Q: What does MACE-MPA-0 (machine-learned potential) give for Mg3Cu2Se5 in R-3m?
A: The lowest zone-centre optic mode frequency (negative when imaginary) is 28.89 1/cm.

Task: estimate the r2SCAN result for Y2In2S in No. 166 (+2% (0001) biaxial strain, out-of-plane dimension fixed).
Answer: lowest zone-centre optic mode frequency (negative when imaginary) 47.78 1/cm

Task: estimate the PET-OMat-S (machine-learned potential) result for V4Ni in C2/m (-3% biaxial strain in the (001) plane).
Answer: lowest zone-centre optic mode frequency (negative when imaginary) 136.9 1/cm

Task: estimate the PBEsol result for Cu2CdGeSeTe3 in No. 8 (biaxial ε_∥ = -0.75%, (001) plane).
Answer: lowest zone-centre optic mode frequency (negative when imaginary) 41.52 1/cm